Computed values

| Crystal | Space group | Case | Functional | Electronic heat capacity coefficient γ [mJ/(mol K²)] |
|---|---|---|---|---|
| Rh5V | - | slab model of the (010) surface, thickness ≈ 11 Å, Ir substituted for the outermost Rh | PBEsol+DMFT | 13.536 |
| Ti2Hf2O | P4/mmm, no. 123 | +2% uniaxial deformation along [110] | PBEsol+DMFT | 9.830 |